DFT results

Q: What does r²SCAN+rVV10 give for Nb3Sn(110) [Pm-3n]/LaAlO3(11-20) [R-3c] (remark: this method failed a lab check: work of separation)?
A: The interfacial work of separation is 2.16 J m-2.

Q: What does r²SCAN+rVV10 give for YbHg(111) [Pm-3m]/AlSb(111)B [F-43m], fit 2 (remark: this method failed a lab check: work of separation)?
A: The interfacial work of separation is 1.47 J m-2.